First-principles data

hexagonal TaTiN₂ (space group P-6m2) / MACE-MPA-0 (machine-learned potential) / cell volume V: 41.59 Å³ / number of formula units Z: 1
triclinic K₃CuCoO₄ (space group P-1) / DFT (r2SCAN) / cell volume V: 341.1 Å³ / number of atoms in the cell: 18 / volume per atom: 18.95 Å³